First-principles data

Sc2CoNi2 in Immm
functional: r2SCAN
E_hull: 85 meV/atom
cohesive energy per atom: 4.76 eV atom⁻¹
DOS(E_F): 0.61 per eV per atom
bare linear specific-heat coefficient γ_b: 7.25 mJ/(mol K²)
mass density: 5.80 g/cm³

Ca2Pd3Sb4 in I4/mmm
functional: r2SCAN
E_hull: 20 meV/atom
cohesive energy per atom: 3.73 eV atom⁻¹
DOS(E_F): 0.41 per eV per atom
bare linear specific-heat coefficient γ_b: 8.64 mJ/(mol K²)
mass density: 6.96 g/cm³
formation enthalpy with spin-orbit coupling: -0.766 eV atom⁻¹

Eu7Au3 in P63mc
functional: r2SCAN
E_hull: 7 meV/atom
cohesive energy per atom: 3.13 eV atom⁻¹
DOS(E_F): 1.09 per eV per atom
bare linear specific-heat coefficient γ_b: 25.6 mJ/(mol K²)
mass density: 8.34 g/cm³
formation enthalpy with spin-orbit coupling: -0.587 eV atom⁻¹

Sr4NiAu in P4/mmm
functional: PBEsol+DMFT
Sommerfeld coefficient: 8.304 mJ/(mol K²)

HfTa3C4 in R-3m
functional: r²SCAN, harmonic, at constant volume
r2SCAN harmonic phonon heat capacity at 298 K: 148.0 J/(mol K)

ScMgAuIn in F-43m
functional: r2SCAN
E_hull: 46 meV/atom
cohesive energy per atom: 3.46 eV atom⁻¹
DOS(E_F): 0.31 per eV per atom
bare linear specific-heat coefficient γ_b: 2.96 mJ/(mol K²)
mass density: 7.94 g/cm³
formation enthalpy with spin-orbit coupling: -0.581 eV atom⁻¹

MgGa4Al4 in I4/mmm
functional: r2SCAN
E_hull: 116 meV/atom
cohesive energy per atom: 2.99 eV atom⁻¹
DOS(E_F): 0.36 per eV per atom
bare linear specific-heat coefficient γ_b: 7.65 mJ/(mol K²)
mass density: 4.45 g/cm³

Sr2Ni3Ge2 in Pmma
functional: r2SCAN
E_hull: 41 meV/atom
cohesive energy per atom: 4.05 eV atom⁻¹
DOS(E_F): 0.61 per eV per atom
bare linear specific-heat coefficient γ_b: 10.01 mJ/(mol K²)
mass density: 6.00 g/cm³

ScMgAg2 in P4/mmm
functional: r2SCAN
E_hull: 24 meV/atom
cohesive energy per atom: 3.11 eV atom⁻¹
DOS(E_F): 0.54 per eV per atom
bare linear specific-heat coefficient γ_b: 5.04 mJ/(mol K²)
mass density: 6.20 g/cm³

Ag2Br3Cl6 in C2/c
functional: r²SCAN+rVV10
E_hull: 31 meV/atom
cohesive energy per atom: 2.03 eV atom⁻¹
DOS(E_F): 0.49 per eV per atom
bare linear specific-heat coefficient γ_b: 12.8 mJ/(mol K²)
mass density: 3.80 g/cm³

NiAuCu2 in R3m
functional: PBEsol+DMFT
Sommerfeld coefficient: 10.268 mJ/(mol K²)

Sr2AlNbO6 in I4/m
functional: PBEsol
lowest optical phonon frequency at Γ (imaginary shown as negative): 17.56 cm⁻¹
average linear CTE at room temperature: 9.011 10⁻⁶/K
overall Grueneisen parameter (T = 300 K): 1.770
isobaric heat capacity at room temperature: 196.7 J/(mol K)
entropy at 298.15 K: 200.2 J/(mol K)
observed: SrAl0.5Nb0.5O3 (alloy, cubic perovskite): linear thermal expansion coefficient 8.5 10⁻⁶/K (300 K)